Q: What does DD-RSH-CAM give for a Lu interstitial in Lu₂WO₆ [#13] (remark: further charges may be stable)?
A: The (3+/2+) defect level above the top of the valence band is 3.88 eV, the (3+/2+) defect level below the bottom of the conduction band is 1.96 eV, the (2+/+) defect level above the top of the valence band is 5.12 eV and the (2+/+) defect level below the bottom of the conduction band is 0.72 eV.